First-principles data

We ran DFT-PBEsol on epsilon1-Cu3Ge (+3% biaxial strain in the (010) plane) (remark: without LO-TO splitting) and found that its top optical phonon is 217 cm⁻¹. When NaDyNiWO6 (space group P21) (at 300 K) is calculated with r2SCAN+U, the lattice thermal conductivity is 4.3 W/(m K), the isotopically pure lattice thermal conductivity is 4.3 W/(m K), the lattice thermal conductivity in 100 nm grains is 2.7 W/(m K), the lattice thermal diffusivity is 1.5 mm²/s, the isochoric heat capacity is 2.85 MJ/(m³ K) and the heat capacity weighted anharmonic linewidth percent of frequency is 2.4. When CoNi6Zn3 (space group P21/m) is calculated with DFT-r2SCAN, the nearest neighbours (Co–Ni) is 2.43 Å, the nearest neighbours (Ni–Ni) is 2.45 Å and the nearest neighbours (Ni–Zn) is 2.45 Å. We ran r2SCAN with HSE06 band edges on Cl on O's site in Y4Hf3O12 (space group P-1) (site 2i at 0.48 0.12 0.41, in the growth that favours it most) and found that its formation energy with Fermi level at valence band top (charge +1) is -2.25 eV and its formation energy with Fermi level at valence band top (charge -1) is 7.58 eV.